[r²SCAN] tetragonal MnAg₂SiS₄ (I4̄2m): largest magnetic moment from the spin density integrated over an atomic sphere = 4.23 Bohr magnetons
[PBE0] α-quartz SiO2 (P3221), As on Si's site next to As on Si's site (remark: the host may rearrange around As_Si–As_Si(0)): binding energy for (As_Si-As_Si)× from As_Si′ + As_Si• (positive means attraction) = 2.00 eV